Task: estimate the GGA-PBEsol result for Pb$_{2}$CoHgO$_{4}$ (P4/mmm).
Answer: unit cell volume 129.4 Å³ and number of formula units Z 1